1. Zr2V2SSe7 (space group P3m1): r²SCAN+D3(BJ) (remark: another spin order may be lower) magnetic moment per formula unit 2.07 μB
2. Rb$_3$LiV$_2$O$_7$ (space group #20): PBE+U magnetic moment per formula unit 0.00 μB
3. AlSiS3 (space group R-3): r²SCAN+rVV10 magnetic moment per formula unit 0.00 μB
4. Eu2Ni4GeSi3 (space group P4mm): r²SCAN magnetic moment per formula unit 0.00 μB
5. Cu2ZnIrO6 (space group P1): r²SCAN+U magnetic moment per formula unit 0.00 μB
6. MoRh6Sn (space group P4/mmm): r²SCAN magnetic moment per formula unit 0.00 μB
7. La2Be2TiO7 (space group P21): r²SCAN magnetic moment per formula unit 0.00 μB
8. Fe$_4$Pt$_3$Mn (space group #47): GGA-PBEsol (remark: another spin order may be lower) magnetic moment per formula unit 15.22 μB
9. CoAg$_2$Cu (space group #123): LDA (remark: another spin order may be lower) magnetic moment per formula unit 1.71 μB
10. Ag2PbHgCl6 (space group R3): r²SCAN+rVV10 magnetic moment per formula unit 0.00 μB
11. C$_{17}$H$_{50}$Br (space group #1): r²SCAN+rVV10 magnetic moment per formula unit 0.00 μB
12. Rb$_2$Mn$_2$HCl$_5$ (space group #123): r²SCAN+U magnetic moment per formula unit 0.00 μB
13. Sr$_4$Co$_3$ReO$_{12}$ (space group #123): r²SCAN (remark: another spin order may be lower) magnetic moment per formula unit 2.22 μB
14. Sr5Sb3 (space group P63/mcm): GGA-PBE magnetic moment per formula unit 0.89 μB
15. monoclinic Ga2S3 (space group Cc): r²SCAN+rVV10 magnetic moment per formula unit 0.00 μB
16. Cs2Rh2Cu4P5 (space group I4/mmm): r²SCAN magnetic moment per formula unit 0.00 μB
17. L12 PtNi$_3$ (space group #221): GGA-PBE magnetic moment per formula unit 2.46 μB
18. Li$_2$CuW$_2$O$_8$ (space group #2): GGA-PBE (remark: other calculations of this phase find no net moment) magnetic moment per formula unit 1.00 μB
19. half-Heusler VRuSb (space group #216): r²SCAN+rVV10 magnetic moment per formula unit 0.00 μB
20. HfFe$_2$Al (space group #225): HSE (remark: other calculations of this phase find no net moment) magnetic moment per formula unit 0.95 μB
21. Au$_4$CoSn$_2$S$_7$ (space group #5): PBEsol+SOC (remark: not the ground state) magnetic moment per formula unit 2.99 μB
22. Na$_3$In$_2$P$_3$ (space group #36): r²SCAN+rVV10 magnetic moment per formula unit 0.00 μB
23. Li$_2$VF$_4$ (space group #65): r²SCAN+U magnetic moment per formula unit 0.00 μB
24. Cd$_4$MnSe$_4$Te (space group #82): r²SCAN+rVV10 magnetic moment per formula unit 5.0 μB
25. Nd$_3$PmPa$_4$O$_{16}$ (space group #115): r²SCAN (remark: 4f moments left out) magnetic moment per formula unit 0.00 μB
26. Ba$_2$NiF$_6$ (space group #164): LDA (remark: other calculations of this phase find no net moment) magnetic moment per formula unit 2.00 μB
27. RaYb$_2$F$_8$ (space group #12): r²SCAN magnetic moment per formula unit 2.00 μB
28. CaCuCl4 (space group I4/mcm): optPBE-vdW (remark: another spin order may be lower) magnetic moment per formula unit 0.97 μB
29. Ag$_2$GaBS$_4$ (space group #82): HSE magnetic moment per formula unit 0.00 μB
30. La$_2$Pt$_4$Al$_3$ (space group #64): r²SCAN magnetic moment per formula unit 0.00 μB
31. CdInSbTe (space group #31): r²SCAN+rVV10 magnetic moment per formula unit 0.00 μB
32. FeRuGa (space group #38): optPBE-vdW (remark: another spin order may be lower) magnetic moment per formula unit 1.28 μB